Computed values

[r²SCAN] In2Pd8Sc (C2/m): imaginary part of the dielectric constant due to interband transitions at 3 eV = 14, imaginary part of the dielectric constant due to interband transitions at 5 eV = 6.0
[r2SCAN+rVV10] BiGeLa4S2 (P2/m): imaginary part of the dielectric constant due to interband transitions at 3 eV = 8.0, imaginary part of the dielectric constant due to interband transitions at 5 eV = 7.5